DFT results

We ran DFT (r2SCAN) on Cs2BaAs2O6 (C2/m) and found that its unit-cell volume is 464.9 Å³, its number of formula units Z is 2 and its volume per atom is 21.13 Å³.

We ran PET-OMat-S (machine-learned potential) on LaPd (Pnma) and found that its unit-cell volume is 205.8 Å³, its number of formula units Z is 4 and its volume per atom is 25.72 Å³.

When YbNiIn2 (Cmcm) is calculated with MACE-MPA-0 (machine-learned potential), the unit-cell volume is 345.1 Å³ and the number of atoms in the cell is 16.

When MgPbC4N4S4 (I-4) is calculated with DFT-PBEsol, the unit-cell volume is 547.9 Å³, the number of atoms in the cell is 28 and the volume per atom is 19.57 Å³.

We ran BEEF-vdW on TlCr5Se8 (C2/m) and found that its unit-cell volume is 630.3 Å³ and its number of atoms in the cell is 28.

We ran r²SCAN+rVV10 on Pd2SbTe2 (P6_3/mmc) and found that its unit-cell volume (Z = 2) is 228.9 Å³.

We ran DFT (r2SCAN) on InGeO (Cmme) and found that its unit-cell volume (Z = 48) is 2896 Å³.

We ran DFT (r2SCAN) on Sc3GaSi (Pm-3m) and found that its unit-cell volume is 121.8 Å³, its number of formula units Z is 1 and its volume per atom is 24.37 Å³.

When Sn4P5N3 (R3) is calculated with DFT (r2SCAN), the unit-cell volume (hexagonal axes, Z = 3) is 611.8 Å³.

When Ta3Ge (Pm-3m) is calculated with DFT (LDA), the unit-cell volume (Z = 1) is 65.89 Å³.

When Ho2RuIr3 (P6_3/mmc) is calculated with DFT (r2SCAN), the unit-cell volume (12 atoms) is 210.4 Å³ and the volume per atom is 17.53 Å³.

We ran hybrid DFT (HSE06) on ZnBeGe2N4 (I-4) and found that its unit-cell volume is 163.5 Å³ and its number of atoms in the cell is 16.

We ran DFT (r2SCAN) on Sc2Mg3Hf2 (Cmmm) and found that its unit-cell volume (Z = 2) is 327.3 Å³ and its volume per atom is 23.38 Å³.

We ran DFT-PBE on MgTm4Fe (F-43m) and found that its unit-cell volume (Z = 16) is 2389 Å³.

We ran DFT-PBEsol on Li7ZrO6 (R3) and found that its unit-cell volume (hexagonal axes, 42 atoms) is 404.4 Å³ and its volume per atom is 9.627 Å³.

When Cu2CdWO4 (I4mm) is calculated with PET-MAD-S 1.6 (machine-learned potential), the unit-cell volume is 270.2 Å³ and the number of atoms in the cell is 16.

We ran DFT (r2SCAN) on PbTeO3 (Cc) and found that its unit-cell volume (Z = 4) is 369.8 Å³ and its volume per atom is 18.49 Å³.

We ran hybrid DFT (HSE06) on beta-cristobalite-type GeO2 (I-42d) and found that its unit-cell volume (Z = 4) is 198.5 Å³.

We ran r²SCAN+U on Sr2FeReO6 (C2/m) and found that its unit-cell volume (Z = 2) is 249.0 Å³.

We ran DFT-PBEsol on Fe3BeSi2 (P-3m1) and found that its unit-cell volume (6 atoms) is 58.38 Å³.

When B1 InN is calculated with hybrid DFT (HSE06), the unit-cell volume is 99.80 Å³ and the number of atoms in the cell is 8.

We ran r²SCAN+rVV10 on Y2SbO5 (P1) and found that its unit-cell volume (32 atoms) is 439.7 Å³.

We ran r²SCAN+D3(BJ) on H8N2IBr (P4mm) and found that its unit-cell volume is 146.0 Å³ and its number of formula units Z is 1.

When AuAlF8 (P-1) is calculated with r²SCAN+rVV10, the unit-cell volume is 249.4 Å³ and the number of atoms in the cell is 20.